DFT results

CsKFeGeTe4 [No. 23]; DFT (LDA) (remark: another spin order may be lower); magnetic moment: 4.00 μB/formula unit
CdZn2Sn3N6 [No. 5]; r2SCAN+rVV10; magnetic moment per formula unit: 0.00 μB